Simulation summary

- Cs₄As₂O₇ (space group #5): r²SCAN shifted to the HSE06 gap refractive index at 589 nm (at 38° from c) 1.68, refractive index at 589 nm (along b) 1.69, refractive index at 589 nm (at 23° from a) 1.70
- SrZnSnSe4 (space group Ama2): r²SCAN+rVV10 shifted to the HSE06 gap refractive index at 589 nm (along a) 2.59, refractive index at 589 nm (along b) 2.64, refractive index at 589 nm (along c) 2.92
- LiSr2GeH (space group P21/m): r²SCAN shifted to the HSE06 gap refractive index at 589 nm (at 28° from a) 3.60, refractive index at 589 nm (along b) 3.37, refractive index at 589 nm (at 46° from c) 3.65
- CeClF₃ (space group #12): r²SCAN shifted to the HSE06 gap refractive index at 589 nm (along b) 1.86, refractive index at 589 nm (at 7° from c) 2.04, refractive index at 589 nm (nearly perpendicular to the bc plane) 2.42
- In₂W₃O₁₂ (space group #60): r²SCAN shifted to the HSE06 gap refractive index at 589 nm (along a) 1.76, refractive index at 589 nm (along b) 1.77, refractive index at 589 nm (along c) 1.77
- Ac₂HgPuO₈ (space group #10): r²SCAN shifted to the HSE06 gap refractive index at 589 nm (along c) 2.45, refractive index at 589 nm (along b) 2.55, refractive index at 589 nm (perpendicular to the bc plane) 2.90
- Ra2PbCeO6 (space group R-3): r²SCAN shifted to the HSE06 gap refractive index at 589 nm (across c) 2.21, refractive index at 589 nm (along c) 2.20
- Sr₂Ca₂Bi₂Se (space group #139): r²SCAN+rVV10 shifted to the HSE06 gap refractive index at 589 nm (across c) 3.74, refractive index at 589 nm (along c) 3.87